Computed values

Formula & Space group & Functional & Result \\
\hline
lithium nickel phosphate & Pnma & r2SCAN+U & formation energy per atom -2.26 eV/atom \\
magnesium metastannate & R3c & DFT-r2SCAN & wavenumber of the most intense infrared band 433 1/cm; highest infrared intensity among the vibrational modes 688 km/mol; IR intensity summed over all modes 3421 km/mol; maximum polar LO phonon wavenumber 728 1/cm \\
BaMgAsH & P3m1 & DFT-r2SCAN & incompressibility 41 GPa \\
K3NaSn3Se8 & P4/nbm & vdW-DF-cx & formation energy per atom -0.77 eV/atom \\
Sr2Hf3S8 & C2/m & r2SCAN+rVV10 & V_zz(Sr) -5.15 ×10²¹ V/m²; strontium electric field gradient (EFG) asymmetry parameter 0.10; Sr quadrupolar coupling magnitude 38.0 MHz; max. NQR freq. (Sr) 6.33 MHz \\
Au₂PuCl₆ (gold plutonium chloride) & C2/c & r2SCAN+rVV10 & formation energy per atom -1.26 eV/atom \\
TaCoGe (tantalum cobalt germanide) & P4₂22 & DFT-r2SCAN & near-Fermi-level density of states (DOS, window half-width ≈ 0.4 eV) 0.488 states/eV per atom; ΔE relative to the F4̄3m configuration 464.0 meV atom⁻¹ \\
NaLiSr₂Br₆ (sodium lithium strontium bromide) & R3 & r2SCAN+rVV10 & 4p-projected electron count per Br site in the occupied bands 5.8; mean energy of the filled bromine 4p states measured from the valence band edge -0.97 eV \\
Ba₂MgPd₄Sb₃ (barium magnesium palladium antimonide) & P4̄m2 & DFT-r2SCAN & ε_2^inter(3 eV) 7.5; ε_2^inter(5 eV) 5.9 \\
Rb₂InAsBr₆ & R3̄ & DFT (LDA) & CBM effective mass 0.17 m₀ \\
CoPd₇ intermetallic & Fm3̄m & DFT-PBEsol & lattice constant a 7.684 Å; ρ 11.77 g/cm^3; mean nearest-neighbour (NN) spacing 2.717 Å \\
Cd₃HgS₂Se₂ & P3m1 & DFT-HSE06 & computed energy gap 0.98 eV \\